First-principles data

Task: estimate the DFT-LDA result for rhombohedral bismuth triselenide [R-3m].
Answer: unit-cell volume (hexagonal axes) 408.6 Å³ and number of atoms in the cell 15

Task: estimate the r²SCAN result for Sc2TeSe2 [Immm].
Answer: unit-cell volume (Z = 2) 270.4 Å³

Q: What does HSE give for InGa5Sb4As2 [P1]?
A: The unit-cell volume is 332.9 Å³ and the number of formula units Z is 1.

Task: estimate the r²SCAN result for ordered CdGe0.5Si0.5P2 [I-4].
Answer: unit-cell volume (16 atoms) 349.4 Å³

Task: estimate the GGA-PBE result for α-quartz germanium oxide.
Answer: unit-cell volume (9 atoms) 129.3 Å³ and volume per atom 14.37 Å³

Task: estimate the r²SCAN result for ScFeC2 [P4/nmm].
Answer: unit-cell volume (8 atoms) 82.66 Å³

Task: estimate the r²SCAN result for KAu4In6 [P-6m2].
Answer: unit-cell volume (11 atoms) 256.4 Å³ and volume per atom 23.31 Å³

Q: What does rev-vdW-DF2 give for TaSe2H [Cm]?
A: The unit-cell volume is 136.6 Å³ and the number of atoms in the cell is 8.

Task: estimate the GGA-PBEsol result for Zr3Al2O [P4132].
Answer: unit-cell volume (Z = 4) 390.6 Å³

Task: estimate the GGA-PBEsol result for Y4HfZr2O12 [P-1].
Answer: unit-cell volume 246.3 Å³ and number of atoms in the cell 19

Task: estimate the GGA-PBEsol result for LaScN2 [R3m].
Answer: unit-cell volume (hexagonal axes, Z = 12) 690.6 Å³

Q: What does PET-OMat-S (machine-learned potential) give for Co2Pt3Ni [C2/m]?
A: The unit-cell volume (Z = 2) is 162.6 Å³.

Q: What does DFT-LDA give for GaB2N2P [P3m1]?
A: The unit-cell volume (6 atoms) is 56.65 Å³.

Task: estimate the GGA-PBEsol result for KCaBi [P4/nmm].
Answer: unit-cell volume (6 atoms) 238.1 Å³

Q: What does r²SCAN give for W2Re10C7 [P6_3/mmc]?
A: The unit-cell volume is 428.6 Å³ and the number of formula units Z is 2.

Q: What does PET-OMat-S (machine-learned potential) give for GaB3P4 [P-43m]?
A: The unit-cell volume (8 atoms) is 110.8 Å³ and the volume per atom is 13.85 Å³.

Q: What does r2SCAN+D3(BJ) give for TiSnSe4 [P2/m]?
A: The unit-cell volume is 145.3 Å³ and the number of formula units Z is 1.

Task: estimate the DFT-LDA result for LiBa4B3N6 [Im-3m].
Answer: unit-cell volume (28 atoms) 460.1 Å³

Q: What does r2SCAN+U give for NaCo2(SeO4)2(OH)·H2O [Cm]?
A: The unit-cell volume (36 atoms) is 389.2 Å³.

Task: estimate the r²SCAN result for Zr2WN4 [P2_1/m].
Answer: unit-cell volume (14 atoms) 175.1 Å³

Q: What does r²SCAN give for InGa4As4Sb [Cm]?
A: The unit-cell volume is 500.1 Å³, the number of formula units Z is 2 and the volume per atom is 25.00 Å³.

Q: What does GGA-PBE give for RuCuAl4 [I422]?
A: The unit-cell volume is 186.1 Å³, the number of atoms in the cell is 12 and the volume per atom is 15.51 Å³.

Q: What does r²SCAN give for YNi4Rh [Cmmm]?
A: The unit-cell volume (Z = 2) is 167.4 Å³.

Task: estimate the PBE+D3(BJ) result for MoReS4 [Cm].
Answer: unit-cell volume 204.6 Å³ and number of atoms in the cell 12